| crystal | space group | method | result |
|---|---|---|---|
| Fm-3m GeTe(110) grown on Pca21 HfO2(110) | - | r²SCAN+rVV10 | W_sep 0.827 J/m²; shortest nearest-neighbour distance across the interface 1.89 Å; interfacial dipole 1.05 eV |
| rhombohedral MnAl2GeO6 | R3 | HSE06 | elastic modulus C44 96.35 GPa; highest spin moment of any atom 4.307 μB; Poisson's ratio from the Hill-averaged bulk and shear moduli 0.282; vL (polycrystal) 8.682 km/s; polycrystalline shear wave velocity 4.781 km/s; Debye temperature derived from elastic moduli 754.0 K |